Computed values

Calculations on the (0 0 1) NiTe surface (space group P4/nmm) with RPBE yield an E_ads(H) from RPBE of 0.58 eV.
Calculations on the (100) surface of NiCu5SnGe (space group Pm) with RPBE yield an E_ads(H) from RPBE of -0.36 eV.
With RPBE, we obtain for the (0 1 0) Gd2Ni2In surface (space group Cmmm) an E_ads(H) from RPBE of -0.663 eV, a ΔE_CO* (RPBE) of -1.64 eV and a RPBE adsorption energy difference ΔE_H − ΔE_CO of 0.98 eV.
Calculations on La3Bi2Te (space group Immm) with RPBE yield an E_ads(H) from RPBE of 0.33 eV, a ΔE_OH* (RPBE) of -1.14 eV and a RPBE adsorption energy difference ΔE_H − ΔE_OH of 1.47 eV.
Calculations on the (10-10) TiAs surface (space group P63/mmc) with RPBE yield an E_ads(H) from RPBE of -0.40 eV.